BN (P-6m2), sheet, 3 layers / rev-vdW-DF2 / cleaving energy: 0.38 J m⁻²
epsilon-indium(II) selenide, 2D form, 2-layer-thick film / optB88-vdW / cleaving energy: 0.32 J m⁻²